Calculated properties

Within r2SCAN, CaPtZn2 [Cmcm] is found to have a conventional cell volume of 301.4 Å³ and a number of atoms in the cell of 16.

BaFeF4 [Cmc21] was studied in PBE+D3, where its cell volume equals 370.1 Å³, its number of formula units Z equals 4 and its volume per atom equals 15.42 Å³.

Zn28PdO30 [No. 8] was studied in HSE06, where its unit cell volume (118 atoms) equals 1408 Å³.

Within PBEsol, Ga4As3Sb [Cm] is found to have a unit cell volume of 389.9 Å³ and a number of formula units Z of 2.

Within r2SCAN, LaCoInGaBi [P1] is found to have a unit cell volume of 369.4 Å³, a number of atoms in the cell of 15 and a volume per atom of 24.63 Å³.

Within r2SCAN, Ta3VMo2Si12 [No. 21] is found to have a volume of the unit cell of 494.6 Å³ and a number of atoms in the cell of 36.

Within r2SCAN, SnGeS2 [Pmm2] is found to have a conventional cell volume of 93.00 Å³, a number of formula units Z of 1 and a volume per atom of 23.25 Å³.

Within MACE-MPA-0 (machine-learned potential), LiNbO3-type MnTiO3 is found to have a cell volume (hexagonal axes) of 343.6 Å³ and a number of atoms in the cell of 30.

Within PBE, MgPb4SnSe2S4 [Pm] is found to have a unit cell volume of 315.5 Å³ and a number of atoms in the cell of 12.

BeZnSe2 [No. 26] was studied in PBEsol+D3, where its volume of the conventional unit cell (Z = 2) equals 152.3 Å³.

Within AM05, CaRu2Zn2B [No. 123] is found to have a volume of the conventional unit cell (6 atoms) of 92.73 Å³.

Within r2SCAN, cubic Ca2Si is found to have a unit cell volume of 367.1 Å³ and a number of atoms in the cell of 12.